Hf3Cu2Zn7 (space group R-3m) / r²SCAN / cell volume V (hexagonal axes) 546.8 Å³ / number of atoms in the cell 36
monoclinic Na6(PO4)2·H2O (space group C2/c) / r²SCAN+rVV10 / cell volume V (Z = 4) 830.7 Å³
orthorhombic AlGaN2 (space group Cmmm) / HSE / cell volume V (16 atoms) 181.5 Å³
orthorhombic Ta2HfTiO8 (space group Immm) / MACE-MPA-0 (machine-learned potential) / cell volume V 285.5 Å³ / number of atoms in the cell 24
monoclinic BaYMnTe4 (space group P21/m) / r²SCAN+rVV10 / cell volume V 454.4 Å³ / number of atoms in the cell 14 / volume per atom 32.46 Å³
tetragonal Sc2GaBAl4N8 (space group I-4m2) / GGA-PBEsol / cell volume V (Z = 2) 347.2 Å³
orthorhombic Ruddlesden–Popper La4310 (space group Cmce) / r²SCAN / cell volume V (68 atoms) 828.2 Å³ / volume per atom 12.18 Å³
rhombohedral TiInO3 (space group R3c) / MACE-MPA-0 (machine-learned potential) / cell volume V (hexagonal axes, Z = 6) 354.9 Å³
cubic Na3Sb (space group Fm-3m) / GGA-PBEsol / cell volume V (Z = 4) 411.0 Å³
orthorhombic La2YBiSb (space group Pmc21) / PET-MAD-S 1.6 (machine-learned potential) / cell volume V (Z = 2) 325.6 Å³
brookite TiO2 (space group Pbca) / rigid-ion Morse (force field) / cell volume V (24 atoms) 259.5 Å³
Li7TaO6 (space group P1) / r²SCAN / cell volume V (Z = 1) 125.2 Å³
tetragonal Na2H4InO4Cl (space group P4/nmm) / r²SCAN / cell volume V (24 atoms) 313.1 Å³ / volume per atom 13.05 Å³
orthorhombic PbGe7 (space group Amm2) / r²SCAN / cell volume V 401.2 Å³ / number of atoms in the cell 16 / volume per atom 25.08 Å³
monoclinic Bi3V3N8 (space group Pm) / PET-OMAD-S (machine-learned potential) / cell volume V 226.6 Å³ / number of formula units Z 1
tetragonal BSi2As (space group I-42d) / GGA-PBEsol / cell volume V 258.9 Å³ / number of atoms in the cell 16 / volume per atom 16.18 Å³
tetragonal CdFeTe2 (space group P-4m2) / GGA-PBE / cell volume V 125.6 Å³ / number of atoms in the cell 4
Al5Bi3Se3 (space group Pmm2) / r²SCAN / cell volume V 331.1 Å³ / number of formula units Z 1
tetragonal Cu2InGaS4 (space group I-4) / r²SCAN / cell volume V 317.9 Å³ / number of atoms in the cell 16
Ge4SSe3 (space group P4/mmm) / DFT-LDA / cell volume V 162.7 Å³ / number of formula units Z 1 / volume per atom 20.34 Å³
CaAgI5Br (space group P1) / PET-OMAD-S (machine-learned potential) / cell volume V (8 atoms) 292.6 Å³ / volume per atom 36.58 Å³
tetragonal KGdRu2S6 (space group P4/mmm) / PET-OMat-S (machine-learned potential) / cell volume V 201.3 Å³ / number of atoms in the cell 10
triclinic NiP2Se7 (space group P-1) / r²SCAN+rVV10 / cell volume V (20 atoms) 497.4 Å³ / volume per atom 24.87 Å³
Ta2Zr (space group C2/m) / r²SCAN / cell volume V (6 atoms) 118.5 Å³
Cs2HgPbSe4 (space group I-4) / GGA-PBEsol / cell volume V (Z = 2) 577.8 Å³ / volume per atom 36.11 Å³
hexagonal barium titanium sulfide (space group P63cm) / r²SCANh / cell volume V (Z = 6) 706.8 Å³ / volume per atom 23.56 Å³
Ta8CN7 (space group Pm) / PET-MAD-S 1.6 (machine-learned potential) / cell volume V 209.7 Å³ / number of formula units Z 1 / volume per atom 13.11 Å³
Sr3Mg8Zn (space group R3m) / r²SCAN / cell volume V (hexagonal axes) 1046 Å³ / number of formula units Z 3
monoclinic CuNiO2 (space group C2/m) / GGA-PBEsol / cell volume V 80.91 Å³ / number of formula units Z 2
Mo2SeTe3 (space group P3m1) / r²SCAN+D3(BJ) / cell volume V 144.6 Å³ / number of atoms in the cell 6
tetragonal ZrNi2Si2 (space group I4/mmm) / r²SCAN+rVV10 / cell volume V (Z = 2) 134.7 Å³
rhombohedral KBOC (space group R3m) / vdW-DF-cx / cell volume V (hexagonal axes) 782.4 Å³ / number of formula units Z 3